First-principles data

Within r2SCAN, Ba5Au (P4/mmm) is found to have a cohesive energy of the solid of 2.53 eV/atom, a ρ of 4.59 g/cc and a SOC-corrected formation energy of -0.258 eV/atom.
Within r2SCAN+rVV10, NpO2F2 (R-3m) is found to have a cohesive energy of the solid of 5.72 eV/atom, a ρ of 6.74 g/cc and a SOC-corrected formation energy of -3.249 eV/atom. When it is measured, the density is 6.41 g/cm³ (calculated from X-ray cell, X-ray diffraction).
Within r2SCAN, KFeNpN3 (P-1) is found to have a cohesive energy of the solid of 4.78 eV/atom, a ρ of 5.92 g/cc and a SOC-corrected formation energy of -0.754 eV/atom.
Sr2Ca2Zn (I4/mmm) was studied in r2SCAN, where its cohesive energy of the solid equals 1.91 eV/atom and its ρ equals 2.67 g/cc.
Within r2SCAN+rVV10, Ba6AuN2 (C2/m) is found to have a cohesive energy of the solid of 3.51 eV/atom and a ρ of 5.00 g/cc.
Within AFQMC, strontium metasilicate (Pm-3m) is found to have a cohesive energy of the solid of 5.986 eV/atom.
NaBeSb (P63/mmc) was studied in AFQMC, where its cohesive energy of the solid equals 2.794 eV/atom.
CsInUTe3 (P21/m) was studied in r2SCAN+rVV10, where its cohesive energy of the solid equals 3.80 eV/atom, its ρ equals 6.12 g/cc and its SOC-corrected formation energy equals -0.964 eV/atom.